First-principles data

With r2SCAN, we obtain for hexagonal sodium lithium sulfide NaLiS [P6̄2m, hexagonal] a unit cell volume of 154.5 Å³, a number of atoms in the cell of 9 and a volume per atom of 17.17 Å³.

With optPBE-vdW, we obtain for YRu2CP [Cmcm] a unit cell volume (Z = 4) of 298.0 Å³ and a volume per atom of 14.90 Å³.

With r2SCAN, we obtain for tetragonal Ru₆Pt₄CuNiAl₄ [I4/mmm, tetragonal] a unit cell volume of 435.9 Å³ and a number of formula units Z of 2.

With rev-vdW-DF2, we obtain for trigonal bismuth monotelluride [P3̄m1, trigonal] a unit cell volume of 418.5 Å³ and a number of atoms in the cell of 12.

With r2SCAN, we obtain for tetragonal ZrTiNi₂Cu₂In₂ [P4̄m2, tetragonal] a unit cell volume of 120.8 Å³ and a number of formula units Z of 1.

With r2SCAN, we obtain for orthorhombic intermetallic Mn₃Ru₄Al [Pmmm, orthorhombic] a unit cell volume (8 atoms) of 106.6 Å³.

Calculations on Tl2AgTiF6 [Fm-3m] with PBEsol (remark: doubtful: the cells may be in different spin or electronic states, so their differences needn't come from the stated change) yield a unit cell volume of 673.0 Å³ and a number of formula units Z of 4.

With r2SCAN, we obtain for tetragonal K₂Li₂SeTe [P4mm, tetragonal] a unit cell volume of 163.3 Å³ and a number of atoms in the cell of 6.

Calculations on orthorhombic intermetallic SrMnPt [Imma, orthorhombic] with PBE (remark: not the ground state) yield a unit cell volume of 253.0 Å³, a number of atoms in the cell of 12 and a volume per atom of 21.08 Å³.

With HSE06, we obtain for Zr4Te3Se [Pm] a unit cell volume of 186.2 Å³ and a number of atoms in the cell of 8.

With PBEsol, we obtain for orthorhombic Al₃GaAs₂N₂ [Fmm2, orthorhombic] a unit cell volume of 506.6 Å³ and a number of formula units Z of 4.

With MACE-MPA-0 (machine-learned potential), we obtain for orthorhombic intermetallic ZrTa [Cmmm, orthorhombic] (remark: doubtful: it relaxed to a cell whose proportions differ from the given one's by over 8%) a unit cell volume (Z = 2) of 81.20 Å³ and a volume per atom of 20.30 Å³.

With r2SCAN, we obtain for Ba5Ga2Al3Ge [P-6m2] a unit cell volume of 335.2 Å³, a number of formula units Z of 1 and a volume per atom of 30.47 Å³.

Calculations on cubic strontium uranium magnesium oxide Sr₂UMgO₆ [Fm3̄m, cubic] with PBEsol yield a unit cell volume (40 atoms) of 550.0 Å³ and a volume per atom of 13.75 Å³.

Calculations on Mn2PF [Pm] with PBE yield a unit cell volume (Z = 1) of 65.27 Å³.

Calculations on hexagonal lanthanum indate [P6₃/mmc, hexagonal] with r2SCANh yield a unit cell volume of 156.0 Å³ and a number of formula units Z of 2.

Calculations on tetragonal ordered Cd₀.₂Hg₀.₈Se [I4̄m2, tetragonal] with optPBE-vdW yield a unit cell volume (20 atoms) of 621.6 Å³.

With PET-OMat-S (machine-learned potential), we obtain for orthorhombic intermetallic MnCo₃Ga₂ [Cmmm, orthorhombic] a unit cell volume of 142.4 Å³, a number of formula units Z of 2 and a volume per atom of 11.86 Å³.

With PW91, we obtain for rhombohedral aluminum [R3̄c, rhombohedral] a unit cell volume (hexagonal axes, 24 atoms) of 411.6 Å³.

Calculations on Sr4PSbICl [P2/m] with PET-MAD-S 1.6 (machine-learned potential) yield a unit cell volume (Z = 1) of 283.5 Å³ and a volume per atom of 35.44 Å³.

Calculations on triclinic C₄H₆Cl₁₀Ge₄ [P1̄, triclinic] with rVV10 yield a unit cell volume of 455.5 Å³ and a number of atoms in the cell of 24.

Calculations on cubic scandium carbide Sc₄C₃ [I4̄3d, cubic] with r2SCAN yield a unit cell volume of 373.5 Å³ and a number of formula units Z of 4.

With PET-MAD-S 1.6 (machine-learned potential), we obtain for NaCuC2 [P4/mmm] a unit cell volume of 67.95 Å³ and a number of formula units Z of 1.

With PBEsol+D3, we obtain for trigonal K₃Cl₂Br [P3̄m1, trigonal] a unit cell volume (Z = 1) of 191.4 Å³.

Calculations on orthorhombic niobium boride Nb₃B₄ [Immm, orthorhombic] with PET-MAD-S 1.6 (machine-learned potential) yield a unit cell volume (14 atoms) of 147.3 Å³.

Calculations on CuAu-ordered In₀.₅Ga₀.₅Sb with PBE yield a unit cell volume of 133.1 Å³ and a number of atoms in the cell of 4.

With WC, we obtain for monoclinic AuSb₃O₆ [P2/m, monoclinic] a unit cell volume of 148.3 Å³ and a number of atoms in the cell of 10.

With HSE06, we obtain for tetragonal Ca₂PH [P4/nmm, tetragonal] a unit cell volume (Z = 2) of 152.0 Å³ and a volume per atom of 19.00 Å³.

Calculations on orthorhombic cadmium copper oxide CdCu₂O₃ [Pmmn, orthorhombic] with SevenNet-0 (machine-learned potential) yield a unit cell volume (12 atoms) of 150.9 Å³.

With PBE, we obtain for tetragonal magnesium lead oxide MgPbO₂ [P4/nmm, tetragonal] a unit cell volume (8 atoms) of 123.6 Å³.

With PBE, we obtain for Au2Na [Fd-3m] a unit cell volume of 500.5 Å³ and a number of formula units Z of 8.

Calculations on D022 NbPd3 [I4/mmm] with PET-OMat-S (machine-learned potential) yield a unit cell volume of 125.3 Å³, a number of atoms in the cell of 8 and a volume per atom of 15.66 Å³.